Simulation summary

Within SOGGA, cubic TaMo2 (Fd-3m) is found to have a conventional cell volume of 397.2 Å³ and a number of atoms in the cell of 24.

Within PET-OMAD-S (machine-learned potential), trigonal Sn2GeTe3 (P-3m1) is found to have a conventional cell volume (6 atoms) of 174.5 Å³.

rhombohedral Ge2Ga2Te5 (R3m) was studied in DFT (LDA), where its conventional cell volume (hexagonal axes) equals 697.0 Å³ and its number of formula units Z equals 3.

Within DFT-r2SCAN, hexagonal YbZnSn (P63mc) is found to have a conventional cell volume of 136.6 Å³, a number of formula units Z of 2 and a volume per atom of 22.76 Å³.

Within DFT-PBE, hcp Li (P63/mmc) is found to have a conventional cell volume of 40.30 Å³ and a number of atoms in the cell of 2.

monoclinic MgGa2Se2Te2 (C2) was studied in DFT-r2SCAN, where its conventional cell volume equals 406.8 Å³ and its number of formula units Z equals 2.

Within HISS, orthorhombic InGa3Sb2As2 (Amm2) is found to have a conventional cell volume (16 atoms) of 427.3 Å³.

Within GFN1-xTB (tight binding), Ti4TaC5 (I4/m) is found to have a conventional cell volume (20 atoms) of 185.3 Å³.

Within PET-OMAD-S (machine-learned potential), cubic RuCuAl2 (Fm-3m) is found to have a conventional cell volume of 207.0 Å³, a number of formula units Z of 4 and a volume per atom of 12.94 Å³.

Within DFT-r2SCAN, orthorhombic Zn2TiGe2O8 (Cmc21) is found to have a conventional cell volume of 541.3 Å³ and a number of atoms in the cell of 52.

monoclinic ZrO2 (P21/c) was studied in DFT-PBEsol, where its conventional cell volume equals 139.6 Å³ and its number of atoms in the cell equals 12.

Within r2SCAN+rVV10, Ga10Se13 (R3) is found to have a conventional cell volume (hexagonal axes, Z = 6) of 3756 Å³.